Simulation summary

crystal & space group & system & theory & heat of formation [eV per atom] \\
\hline
Cu$_2$HgAl$_2$S$_5$ & #8 & ordering with Cm symmetry, 53% of pairs unlike & MACE-MPA-0 (machine-learned potential) & -0.61 \\
BaSrCa2Ni4Si4 & I4mm & - & hybrid DFT (HSE06) & -0.49 \\
Mn3Ni12Sb & P4/mmm & - & DFT (r2SCAN) & -0.17 \\
Sr$_2$PdAgN & #123 & - & DFT (r2SCAN) & -0.46 \\